Simulation summary

formula & theory & remark & pressure [GPa] \\
\hline
melt-quenched amorphous C$_{0.78}$H$_{0.22}$ (1.854 g/cc) & r²SCAN+rVV10 & a learned potential made the glass & 1.0 \\
melt-quenched amorphous Si$_{0.3}$N$_{0.22}$H$_{0.48}$ (2.353 g/cc) & r²SCAN+rVV10 & a learned potential made the glass; the glass is under strong stress & 10.9 \\
melt-quenched amorphous Si$_{0.15}$C$_{0.85}$ (2.808 g/cc) & r²SCAN+rVV10 & a learned potential made the glass & 2.3 \\